First-principles data

- W2GaC [#160]: WC mean density of states in a window of roughly ±0.2 eV centred on EF 0.627 states/eV per atom, average electron speed at the Fermi level 4.373 10⁵ m/s
- AlO(OH) [#36]: r2SCAN+rVV10 conduction-band effective mass 0.46 m₀
- Mg2NiRuAs2 [Ibam]: r2SCAN meta-GGA product of resistivity and electron mean free path along the least favourable axis 23.6 ×10⁻¹⁶ Ω m²
- AlCoRuNi [Pmmm]: HSE06 hybrid DFT net magnetization 0.9 μB/atom
- TiSi on Ga2AsP(110): r2SCAN with HSE06 band edges (remark: this method failed a lab check: a barrier's change between two contacts on one III–V crystal; this method failed a lab check: a barrier's change between two nitrides or other such compounds on Si or Ge) Ec − EF at the interface 0.85 eV, EF − Ev at the interface 0.96 eV
- P63/mmc Lu(0001) on 6H SiC(0001)B: r2SCAN+rVV10 (remark: this method failed a lab check: work of separation) work of separation W_sep 5.07 J/m²
- VCo8 [#139]: MEAM (force field) average volume per atom 11 Å^3/atom
- MnPtZn4 [#65]: r2SCAN meta-GGA product of resistivity and electron mean free path along the least favourable axis 18.3 ×10⁻¹⁶ Ω m²
- NaBeInBr4 [#11]: r2SCAN+rVV10 electric field gradient Vzz at Na 0.42 ×10²¹ V/m², η of the EFG at Na 0.60, absolute value of eQV_zz/h at the sodium nucleus 1.05 MHz, highest ν_NQR(Na) 0.555 MHz, electric field gradient Vzz at Be 0.032 ×10²¹ V/m², η of the EFG at Be 0.88
- Fr2Pb2Ge2O7 [#164]: r2SCAN shifted to the HSE06 gap refractive index at 589 nm (E ⊥ c) 1.95, refractive index at 589 nm for light polarized along c 1.90
- LiAgPtSn [#216]: r2SCAN meta-GGA heat of formation -0.4 eV per atom
- C13H14N2O2 [P-1]: r2SCAN+rVV10 conduction-band effective mass 15.00 m₀
- Sb–Te–Se glass (17 at.% Sb, 51 at.% Te and 32 at.% Se): r2SCAN+rVV10 (remark: a learned potential made the glass; its conductivities tend to be high) minimum thermal conductivity κ_min at 300 K from the Cahill model 0.24 W/m-K, Cahill minimum lattice thermal conductivity κ_min at high temperature 0.24 W/m-K, vL 2.19 km/s, transverse acoustic velocity 1.18 km/s
- CrFe5Al2 [#139]: PBEsol+DMFT maximum dynamically screened moment of a d shell in the paramagnetic state 1.926 Bohr magnetons, highest instantaneous on-site magnetic moment of the d electrons 2.386 Bohr magnetons
- CaIrInSn [#36]: r2SCAN meta-GGA imaginary part of the dielectric constant due to interband transitions at 0.5 eV 45, imaginary part of the dielectric constant due to interband transitions at 0.75 eV 33, imaginary part of the dielectric constant due to interband transitions at 1 eV 20, imaginary part of the dielectric constant due to interband transitions at 1.25 eV 18, imaginary part of the dielectric constant due to interband transitions at 1.5 eV 22, imaginary part of the dielectric constant due to interband transitions at 2 eV 12
- Zr6Ga3C2N [C2/m]: r2SCAN meta-GGA K0 139 GPa
- Pt2Hf7N6 [#164]: r2SCAN meta-GGA D_calc 14.81 g/cc, energy of cohesion 7.28 eV per atom, DOS at the Fermi level 0.36 per eV per atom
- SiCN glass (atomic ratio Si:C:N = 57:31:12, ρ = 2.736 g/cm³): r2SCAN+rVV10 (remark: a learned potential made the glass) harmonic heat capacity at 500 K 0.959 J g⁻¹ K⁻¹, harmonic heat capacity at 600 K 1.01 J g⁻¹ K⁻¹
- Bi6SnSe10 [#166]: r2SCAN+rVV10 centroid of the Bi-projected phonon DOS 73 cm^-1, centroid of the Sn-projected phonon DOS 80 cm^-1, centroid of the Se-projected phonon DOS 120 cm^-1
- BaSrCa2Sb2O [I4mm]: r2SCAN+rVV10 shifted to the HSE06 gap n∞ 2.77, ion-clamped dielectric constant 7.69, index of refraction n for 589 nm light 3.12, long-wavelength Δn 0.132, refractive-index anisotropy at 589 nm 0.005, photon energy at which the direct absorption coefficient reaches 1 μm⁻¹ 1.22 eV
- SrPd2Al3 [P6/mmm]: r2SCAN meta-GGA imaginary part of the dielectric constant due to interband transitions at 3 eV 8.6, imaginary part of the dielectric constant due to interband transitions at 5 eV 5.7
- Ba2MgAg3Zn4 [P-4m2]: r2SCAN meta-GGA electron occupation of the 5p subshell per barium atom 6.0, occupied Ba 5p band center relative to the Fermi level -13.86 eV, electron occupation of the 4d subshell per silver atom 9.9, occupied Ag 4d band center relative to the Fermi level -5.10 eV, electron occupation of the 3d subshell per zinc atom 10, occupied Zn 3d band center relative to the Fermi level -7.47 eV
- MgCd3O4 [#215], n-type carriers: r2SCAN with spin–orbit coupling (remark: The undoped crystal's own electrons and holes change the coefficient by 10 μV/K or more up to 10¹⁸ per cm³ at 900 K, and the second set's often at heavier doping and lower temperature too. Those values hang on the gap, and on giving electrons and holes the same relaxation time. r2SCAN usually makes a gap too narrow. HSE06 gives these bands a gap of 1.83 eV) maximum PF/τ at 300 K 1.7 ×10¹⁰ W/(m K² s), maximum PF/τ at 600 K 4.6 ×10¹⁰ W/(m K² s), maximum PF/τ at 900 K 8.5 ×10¹⁰ W/(m K² s)
- La4N2S3 [#15]: N12-SX calculated Eg (direct) 2.735 eV